First-principles data

Task: estimate the DFT-PBEsol result for Eu6Pt2Au (space group P-31m).
Answer: cell volume 297.3 Å³, number of formula units Z 1 and volume per atom 33.04 Å³

Task: estimate the optB86b-vdW result for SnPtS2Se2 (space group Pm).
Answer: cell volume 132.3 Å³ and number of formula units Z 1

Q: What does r2SCAN+rVV10 give for hafnium phosphide (HfP) (space group Fm-3m, cubic)?
A: The cell volume is 141.5 Å³, the number of formula units Z is 4 and the volume per atom is 17.69 Å³.

Q: What does DFT-r2SCAN give for YMoO4 (space group C2/c)?
A: The cell volume is 292.0 Å³ and the number of formula units Z is 4.

Task: estimate the r2SCAN+rVV10 result for NbSBr3 (space group C2/c, monoclinic).
Answer: cell volume 1103 Å³, number of formula units Z 8 and volume per atom 27.57 Å³

Q: What does PET-OMAD-S+D3(BJ) (machine-learned potential) give for Li2CdI4 (space group Cmmm, orthorhombic)?
A: The cell volume (14 atoms) is 385.5 Å³.

Q: What does HSE06+D3 give for ZrS2 (space group P63mc)?
A: The cell volume (Z = 2) is 140.9 Å³.

Q: What does DFT-r2SCAN give for A15 trivanadium silicide?
A: The cell volume is 102.7 Å³, the number of formula units Z is 2 and the volume per atom is 12.83 Å³.

Q: What does DFT-r2SCAN give for Al8GeO14 (space group Pmc21, orthorhombic)?
A: The cell volume (46 atoms) is 530.4 Å³.

Q: What does AM05 give for Mg3ZnO4 (space group P-6m2)?
A: The cell volume is 90.84 Å³ and the number of formula units Z is 1.

Task: estimate the PET-OMat-S (machine-learned potential) result for orthorhombic perovskite neodymium scandate.
Answer: cell volume 264.7 Å³ and number of atoms in the cell 20

Q: What does DFT-r2SCAN give for Ca2YSbO6 (space group P21/c, monoclinic)?
A: The cell volume is 261.6 Å³, the number of formula units Z is 2 and the volume per atom is 13.08 Å³.

Task: estimate the PET-OMAD-S (machine-learned potential) result for NiCu2Zn (space group P4/mmm, tetragonal).
Answer: cell volume 45.61 Å³, number of formula units Z 1 and volume per atom 11.40 Å³

Task: estimate the DFT-PBEsol result for CoCuSb3 (space group P63mc).
Answer: cell volume (10 atoms) 197.5 Å³

Task: estimate the DFT-r2SCAN result for Sc3GaS (space group Pnma, orthorhombic).
Answer: cell volume (20 atoms) 397.4 Å³

Task: estimate the DFT-r2SCAN result for HfZrRh4 (space group F-43m, cubic).
Answer: cell volume 390.1 Å³ and number of atoms in the cell 24

Task: estimate the r2SCAN+rVV10 result for C9H9ClN4O (space group P-1).
Answer: cell volume 458.4 Å³ and number of atoms in the cell 48

Task: estimate the DFT (LDA) result for Hg2SnSe2Te (space group I4/mmm).
Answer: cell volume 298.0 Å³, number of formula units Z 2 and volume per atom 24.83 Å³

Q: What does non-SCC DFTB (tight binding) give for silicon dioxide (SiO2) (space group Ima2, orthorhombic)?
A: The cell volume (24 atoms) is 402.5 Å³ and the volume per atom is 16.77 Å³.

Task: estimate the PBEsol+U result for Li6HgO4 (space group P42/nmc).
Answer: cell volume (Z = 2) 224.3 Å³ and volume per atom 10.20 Å³

Q: What does r2SCAN+U give for KCrF3 (space group I4/mcm)?
A: The cell volume (Z = 4) is 293.2 Å³ and the volume per atom is 14.66 Å³.

Q: What does r2SCAN+U give for Tl2Ni2O7 (space group Imma, orthorhombic)?
A: The cell volume (44 atoms) is 468.2 Å³.

Q: What does DFT-r2SCAN give for Ag2AsSe3 (space group Imm2)?
A: The cell volume is 309.7 Å³, the number of formula units Z is 2 and the volume per atom is 25.81 Å³.

Q: What does DFT-r2SCAN give for K2SnTe5 (space group I4/mcm)?
A: The cell volume is 1146 Å³ and the number of formula units Z is 4.

Q: What does MACE-MPA-0 (machine-learned potential) give for Nb2Ni (space group Fmmm, orthorhombic)?
A: The cell volume is 188.8 Å³ and the number of atoms in the cell is 12.

Q: What does PET-MAD-S 1.6+D3(BJ) (machine-learned potential) give for YGaAlN3 (space group P3m1, trigonal)?
A: The cell volume (6 atoms) is 63.44 Å³.

Q: What does DFT-PBE give for CuPt-ordered InGaP2 (space group R3m, rhombohedral)?
A: The cell volume (hexagonal axes, 12 atoms) is 283.6 Å³ and the volume per atom is 23.63 Å³.

Q: What does PET-OMat-S (machine-learned potential) give for NaMoO3 (space group R-3c, rhombohedral)?
A: The cell volume (hexagonal axes) is 353.1 Å³ and the number of atoms in the cell is 30.

Q: What does r2SCAN+rVV10 give for Mn2HfSe4 (space group P-3m1, trigonal)?
A: The cell volume (Z = 1) is 172.3 Å³.

Q: What does DFT-r2SCAN give for cesium tetrafluoroaurate (CsAuF4) (space group P4/mmm, tetragonal)?
A: The cell volume is 117.8 Å³, the number of formula units Z is 1 and the volume per atom is 19.63 Å³.

Q: What does DFT-r2SCAN give for ZnPtO3 (space group R-3, rhombohedral)?
A: The cell volume (hexagonal axes, 30 atoms) is 325.5 Å³.

Q: What does r2SCAN+rVV10 give for TbAs (space group Fm-3m)?
A: The cell volume is 196.4 Å³ and the number of atoms in the cell is 8.